Computed values

With HSE06, we obtain for NiCr₂Se₂S₂ (C2/m) a volume of the unit cell of 248.6 Å³ and a number of atoms in the cell of 14. Calculations on Y₄AuZn (P4/mmm) with MACE-MPA-0 (machine-learned potential) yield a unit cell volume (Z = 1) of 161.5 Å³ and a volume per atom of 26.91 Å³. Calculations on SrAlGeH (P3m1) with PBE yield a unit cell volume (Z = 1) of 79.10 Å³ and a volume per atom of 19.78 Å³. With r2SCAN+rVV10, we obtain for Ba₂PtS₃ (Immm) a cell volume (Z = 2) of 319.9 Å³. Calculations on chalcopyrite InAlAs₂ with r²SCAN yield a volume of the conventional unit cell of 407.0 Å³ and a number of formula units Z of 4. Calculations on Pb2TiTaO6 (P4/mmm) with MACE-MPA-0 (machine-learned potential) yield a unit cell volume of 132.7 Å³, a number of formula units Z of 1 and a volume per atom of 13.27 Å³. Calculations on CdNi₂F₉ (P1) with r2SCAN+U yield a unit cell volume (12 atoms) of 142.2 Å³. With PBE, we obtain for TiIrO₄ (Cmmm) a unit-cell volume of 129.8 Å³ and a number of atoms in the cell of 12. Calculations on PdAu7 (Cmmm) with PBEsol yield a conventional cell volume (Z = 2) of 270.7 Å³. With r²SCAN, we obtain for Ba₄MgAu₃ (Pmm2) a unit cell volume (8 atoms) of 288.7 Å³. Calculations on HfZrTi₆O₁₆ (P1) with MACE-MPA-0+D3(BJ) (machine-learned potential) (remark: doubtful: the cells may differ in a second way, such as a distortion that only some of them made, so their differences needn't come from the stated change) yield a unit cell volume (24 atoms) of 295.2 Å³. Calculations on SbNTe (P2₁/c) with PET-OMat-S+D3(BJ) (machine-learned potential) (remark: doubtful: it relaxed to a cell whose proportions differ from the given one's by over 8%) yield a unit-cell volume of 402.1 Å³ and a number of formula units Z of 4.